| formula | symmetry | method | remark | result |
|---|---|---|---|---|
| Ba2CaH2O2 | I4/mmm | HSE06 | - | unit cell volume 272.3 Å³; number of formula units Z 2 |
| Co2RhHf3 | P4/mmm, No. 123 | r2SCAN | - | unit cell volume (Z = 1) 98.28 Å³; volume per atom 16.38 Å³ |
| PtPdSi2 | Pmn21 | PBE | - | unit cell volume (8 atoms) 121.7 Å³ |
| BaFeAs2O8 | C2, No. 5 | r²SCAN+U | - | unit cell volume 337.9 Å³; number of atoms in the cell 24; volume per atom 14.08 Å³ |
| InCuSc | P63/mmc, No. 194 | PBEsol | - | unit cell volume 109.0 Å³; number of atoms in the cell 6 |
| Mn3CoSe4 | P-43m | PBEsol | not the ground state; doubtful | unit cell volume 182.0 Å³; number of formula units Z 1; volume per atom 22.75 Å³ |
| PuCa2Cs3Cl9 | P-3m1, No. 164 | r²SCAN+U | - | unit cell volume 497.0 Å³; number of formula units Z 1; volume per atom 33.13 Å³ |
| NbSn2TiTe8 | P3m1, No. 156 | LDA | - | unit cell volume (Z = 1) 325.8 Å³ |
| PdRhSc2 | P4/mmm, No. 123 | MACE-MPA-0 (machine-learned potential) | - | unit cell volume (4 atoms) 69.76 Å³ |
| PtSiBi | C2/m, No. 12 | r2SCAN | - | unit cell volume 257.3 Å³; number of atoms in the cell 12; volume per atom 21.44 Å³ |
| Li2CdSiS4 | I-4 | r2SCAN | - | unit cell volume (16 atoms) 335.2 Å³ |
| Ag2KAs4 | I4/mmm, No. 139 | PBE | - | unit cell volume 382.6 Å³; number of atoms in the cell 14; volume per atom 27.33 Å³ |